Simulation summary

Q: What does DFT-PBEsol give for Li₃NpS₄ (Fmmm) (remark: another spin order may be lower)?
A: The net magnetic moment per f.u. is 2.0 Bohr magnetons.

Task: estimate the DFT-r2SCAN result for PtIn (P6₃/mmc).
Answer: net moment 0.00 μB/formula unit

Task: estimate the DFT-r2SCAN result for GdGaAl (P63/mmc).
Answer: magnetic moment per formula unit 0.00 μB

Q: What does PBEsol+SOC give for YCo₂Sn (Fm3̄m) (remark: other calculations of this phase find no net moment)?
A: The magnetic moment per formula unit is 1.05 μB.

Task: estimate the DFT-r2SCAN result for Ca2OBr2 (Pnma).
Answer: magnetic moment per formula unit 0.00 μB

Task: estimate the DFT-r2SCAN result for CuZnCr₄O₈ (F4̄3m) (remark: another spin order may be lower).
Answer: net magnetic moment 11.00 μB per formula unit

Q: What does DFT-HSE06 give for Ba₂Cu₂S₃ (C2/m)?
A: The total magnetic moment per formula unit is 0.00 μB.

Task: estimate the DFT-r2SCAN result for Ac₂Cu₂O₅ (Pmmm).
Answer: total magnetic moment 0.00 μB per formula unit